Calculated properties

Cs2 F4 Gd1 H2 Na1 in P-3m1 was studied in HSE06 (remark: the magnetic order is undecided), where its magnetic moment per formula unit equals 7.0 μB.

Within r²SCAN+rVV10, YInSe₂ (yttrium indium selenide) in R-3m is found to have a total magnetic moment per formula unit of 0.00 μB.

Within r²SCAN, CoPd3Ge2 in Amm2 (remark: another spin order may be lower) is found to have a total magnetic moment of 2.07 μB/formula unit.

Within r²SCAN+rVV10, Y₄AuTe₃ (yttrium gold telluride) in Pm-3m is found to have a net magnetic moment of 1.23 μB per formula unit.

Within r²SCAN, Zr2CN in P4/mmm is found to have a net moment per formula unit of 0.00 μB.

Within PBEsol, the Ti-Fe-Co-Ni compound TiFe₂Co₂Ni₇ in P-4m2 (remark: another spin order may be lower) is found to have a net moment of 11.04 μB/formula unit.

the Cr-Ru compound Cr₆Ru in Cmmm was studied in r²SCAN (remark: the magnetic order is undecided), where its total spin moment equals 2.1 μB per formula unit.

Within r²SCAN, Ni2Pd13 in P-1 is found to have a net magnetisation per formula unit of 6.70 Bohr magnetons.

the Mn-Al compound MnAl₃ in P4₂/mnm was studied in PBEsol (remark: other calculations of this phase find no net moment), where its total magnetic moment equals 0.99 μB per formula unit.

CoHg₃O₄ (cobalt mercury oxide) in Cm was studied in PBEsol, where its magnetic moment equals 0.00 μB/formula unit.

FeTiNbO₆ (iron titanium niobium oxide) in Pna2₁ was studied in r²SCAN+U, where its net magnetic moment equals 0.00 μB per formula unit.

CaTa₂O₄ (calcium tantalum oxide) in Pbcm was studied in r²SCAN, where its total magnetic moment equals 0.00 μB per formula unit.

Hg3 Mn3 Se2 Te4 in P3m1 was studied in vdW-DF (remark: another spin order may be lower), where its net moment per formula unit equals 14.90 μB.

CoAg5 in Cmmm was studied in LDA (remark: not the ground state), where its total spin moment equals 1.57 μB per formula unit.

Within HSE06, Pu1 Sb1 Te1 in P4/nmm (remark: other calculations of this phase find no net moment) is found to have a total magnetic moment of 4.90 μB/formula unit.

Within r²SCAN, SnTaS4 in P3m1 is found to have a total magnetic moment of 0.00 μB/formula unit.

Cl2 Cs2 F4 Pd1 in I4/mmm was studied in r²SCAN, where its net magnetic moment equals 0.00 μB/formula unit.

Within r²SCAN+U, Li12MgFe3(HPO4)4(PO4)4 in P-1 (remark: the magnetic order is undecided) is found to have a magnetic moment of 4.00 μB/formula unit.

scheelite-type BaWO₄ in I4₁/a was studied in r²SCAN, where its magnetic moment per formula unit equals 0.00 μB.

Ca₂FeBiO₆ (calcium iron bismuth oxide) in C2/m was studied in LDA (remark: not the ground state), where its total magnetic moment equals 2.91 μB per formula unit.

Within r²SCAN, ZrBi2 in Pnma is found to have a magnetic moment of 0.00 μB per formula unit.

Within HSE06, Cs3CoFe3O8 in P3m1 is found to have a net moment per formula unit of 0.00 μB.

Within r²SCAN, Ca₄TiN₄ (calcium titanium nitride) in P-1 is found to have a net moment of 0.00 μB/formula unit.

Pd₉B (palladium boride) in P-31m was studied in r²SCAN (remark: the magnetic order is undecided), where its total spin moment equals 0.71 μB per formula unit.

Within r²SCAN, the Rh-Cd-Tl compound Rh₂Cd₂Tl in P4/mmm is found to have a net magnetisation per formula unit of 0.00 Bohr magnetons.

Within LDA, γ′-Ni₃Al in Pm-3m is found to have a net moment of 0.35 μB/formula unit.

InTiIrO5 in Pna21 was studied in r²SCAN+U, where its magnetic moment equals 0.00 μB/formula unit.

La1 Ni2 O1 Si2 in I4/mmm was studied in r²SCAN, where its total spin moment equals 0.00 μB/formula unit.

C1b MnPtSb was studied in r²SCAN, where its magnetic moment equals 4.16 μB per formula unit.

Within HSE06+D3, Cs1 F5 Mo6 O16 in C2 is found to have a magnetic moment of 0.00 μB per formula unit.

Within LDA, Br1 Cl1 Cu1 in Imm2 is found to have a magnetic moment per formula unit of 0.00 μB.

Within r²SCAN, YNiSi₂ (yttrium nickel silicide) in Cmcm is found to have a magnetic moment of 0.00 μB/formula unit.